Au6GeBi2 (P-3m1, No. 164) / r²SCAN / average Bader charge of Au: -0.33 e / average Bader charge of Ge: 0.47 e / average Bader charge of Bi: 0.74 e
MgNbGa2 (P4/mmm, No. 123) / r²SCAN / mass density: 6.493 g/cm³ / mean nearest-neighbour distance: 2.828 Å / unit cell dimension a: 4.112 Å / length of lattice vector c: 3.883 Å / avg. NN distance at the Nb site (12 neighbors): 2.854 Å
SrRhGe3 (I4mm, No. 107) / r²SCAN / density of states within about 0.4 eV of the Fermi energy: 0.367 states/eV per atom
Ga4Al2P5Sb (P3m1), on the lattice of Ga4Al2As5Sb / PET-OMat-S (machine-learned potential) / lowest Γ-point phonon frequency excluding acoustic modes (imaginary reported as negative): 42.57 cm⁻¹
Cu2BeGeS4 (I-42m, No. 121), conduction electrons / HSE06 + SOC / Seebeck coefficient α for a doping density of 1e+18/cm³ at 600 K: -567 uV/K / Seebeck coefficient α for a doping density of 1e+19/cm³ at 600 K: -371 uV/K / Seebeck coefficient α for a doping density of 1e+20/cm³ at 600 K: -190 uV/K / Seebeck coefficient α for a doping density of 1e+21/cm³ at 600 K: -61 uV/K
Cd2Zn2S3Se (Pmm2, No. 25) / r²SCAN / lowest Γ-point phonon frequency excluding acoustic modes (imaginary reported as negative): 45.19 cm⁻¹ / average ε_∞: 5.755 / long-wavelength index of refraction (isotropic average): 2.399
BaBiBS4 (C2/m, No. 12), Ho(Bi) defect, at the chemical potential limit most favorable to the defect / r²SCAN with HSE06 band edges (remark: further charges may be stable) / energy of formation for net charge +2 with the electron chemical potential at the VBM: -1.43 eV / energy of formation for net charge 0 with the electron chemical potential at the VBM: 0.45 eV
WRuCu2Al6 (Amm2, No. 38) / v2-sregTM / density of states within about 0.4 eV of the Fermi energy: 0.468 states/eV per atom
SrTiPt (P4/nmm) / SevenNet-l3i5 (machine-learned potential) / atomic volume: 24.2 Å³/atom
AlSiSe3 (P-31m, No. 162), N(Se) defect / r²SCAN+rVV10 with HSE06 band edges / number of unpaired electrons in the +1 charge state: 0.00 / number of unpaired electrons in the 0 charge state: 1 / number of unpaired electrons in the -1 charge state: 0.00
Sc2PuCl6 (C2/m) / r²SCAN+rVV10 / exfoliation energy: 11.8 meV/Å² / E_exfol/atom: 44 meV/atom / interlayer binding energy for an energetically more favourable stacking: 13.4 meV/Å²
HfNb3CN2 (Imm2, No. 44), (1 0 0) surface, slab thickness = 11.0 Å / MACE-MPA-0 (machine-learned potential) / surface energy γ: 1.60 J/m2
film of YTe on CdTe(001) / r²SCAN / interface energy per unit area: -0.44 J/m2
MnAu8Cu2 (C2/m), (110) surface, 7.7 Å film / r²SCAN / E_vac − E_F: 4.81 eV
LiP5 (Pna21, No. 33) / HSE / electronic dielectric constant: 8.86 / index of refraction (n): 2.98 / optical birefringence: 0.218 / R (below E_g): 0.247 / electronic polarizability volume: 20.0 Å³ per formula unit
AlxGa1−xN (x = 0.0625)–In0.125Al0.375Ga0.5N heterointerface (substrate: GaN(0001)) / HSE06 + SOC / barrier height for electrons going from Al0.0625Ga0.9375N to In0.125Al0.375Ga0.5N: -0.035 eV / theoretical E_g(Al0.0625Ga0.9375N): 3.346 eV
Cs3Ca2PaS6 (C2/m, No. 12) / r²SCAN+rVV10 / energy separation between the two highest valence bands: 0.04 eV
La3BiS2 (P-3m1) / HSE / theoretical band gap in the presence of spin-orbit coupling: 0.00 eV
ScGe (Cmcm, No. 63) / r²SCAN+SOC / density of states within about 0.2 eV of the Fermi energy: 0.470 states/eV per atom / ⟨v_F⟩: 4.757 10⁵ m/s
Sr3La3Si4 (Amm2, No. 38) / r²SCAN / ΔH_f: -0.60 eV/atom
MgCdZn2Se4 (I-42m), interstitial H, in the growth that favours it most / r²SCAN+rVV10 with HSE06 band edges / formation energy with the Fermi level at midgap: 1.79 eV
La3AgSn3 (C2/m, No. 12) / r²SCAN / d_NN(Ag–Sn): 2.81 Å / shortest Sn–Sn distance: 2.99 Å / d_NN(La–Sn): 3.27 Å
Zn3CdSSe2Te (Pm, No. 6) / r²SCAN / average distance from Cd to its 4 nearest neighbors: 2.626 Å / average distance from Zn to its 4 nearest neighbors: 2.499 Å
HfNCl on TeO2 / HSE06 with r²SCAN's spin-orbit shift / theoretical E_g(TeO2): 3.665 eV / theoretical E_g(HfNCl): 3.373 eV